DFT results

Task: estimate the r2SCAN result for orthorhombic SrPtAgGe₂ in F222, No. 22.
Answer: unit cell volume 411.3 Å³ and number of formula units Z 4

Q: What does PBEsol give for orthorhombic Sc₄N₂Te₃ in Pnma, No. 62?
A: The unit cell volume is 788.3 Å³, the number of formula units Z is 4 and the volume per atom is 21.90 Å³.

Task: estimate the r2SCAN result for α-LiAlH₄.
Answer: unit cell volume (24 atoms) 269.5 Å³

Task: estimate the PET-MAD-S 1.6 (machine-learned potential) result for B2 NiTi in Pm-3m.
Answer: unit cell volume 26.67 Å³ and number of atoms in the cell 2

Q: What does PBE give for trigonal Si₃CGe₂ in P3m1, No. 156?
A: The unit cell volume is 107.3 Å³ and the number of atoms in the cell is 6.

Task: estimate the r2SCAN+rVV10 result for cubic Cu₃SF in P2₁3, No. 198.
Answer: unit cell volume 279.4 Å³ and number of formula units Z 4

Task: estimate the PBE result for tetragonal HoB₂C₂ in P4/mbm, No. 127.
Answer: unit cell volume 100.9 Å³ and number of formula units Z 2

Task: estimate the r2SCAN result for tetragonal CaPrPd₆ in P4/mmm, No. 123.
Answer: unit cell volume (32 atoms) 568.0 Å³

Q: What does r2SCAN give for tetragonal Sc₂GaSi₂ in P4/mbm, No. 127?
A: The unit cell volume (Z = 2) is 173.1 Å³.

Task: estimate the r2SCAN0 result for cubic Rb₂LiScF₆ in Fm3̄m, No. 225.
Answer: unit cell volume 566.0 Å³ and number of formula units Z 4

Q: What does revTPSS give for cubic ordered MgTe₀.₇₅Se₀.₂₅ in P4̄3m, No. 215?
A: The unit cell volume (8 atoms) is 256.1 Å³ and the volume per atom is 32.01 Å³.

Task: estimate the r2SCAN+rVV10 result for monoclinic In₅Al₃N₈ in Cm, No. 8.
Answer: unit cell volume 427.5 Å³ and number of formula units Z 2

Q: What does r2SCAN give for orthorhombic PdPt₂RhO₆ in Cmmm, No. 65?
A: The unit cell volume is 228.4 Å³, the number of formula units Z is 2 and the volume per atom is 11.42 Å³.

Task: estimate the BEEF-vdW result for cubic Rb₄ClBr₃ in Pm3̄m, No. 221.
Answer: unit cell volume 344.9 Å³ and number of formula units Z 1

Q: What does PBE+U give for orthorhombic Na₄TlMnO₄ in Pmn2₁, No. 31?
A: The unit cell volume (20 atoms) is 307.6 Å³.

Task: estimate the PBEsol result for Co2PtCu in Pmmm.
Answer: unit cell volume 47.83 Å³, number of atoms in the cell 4 and volume per atom 11.96 Å³